* Nb3Se (niobium selenide) (Pm-3n): PBEsol+DMFT γ 7.272 mJ/(mol K²)
* Mn3Co3Ga2 (P-4m2): r2SCAN, harmonic, at constant volume constant-volume heat capacity at 298 K (r2SCAN, harmonic approximation) 182.4 J/(mol K)
* Cr3IrN (chromium iridium nitride) (Pm-3m): PBEsol+DMFT γ 28.705 mJ/(mol K²)
* intermetallic MgNiAl2 (Cmcm): r2SCAN, quasi-harmonic to first order, at constant pressure, with the electrons' part, if any C_P (r²SCAN, T = 300 K) 92.4 J/(mol K)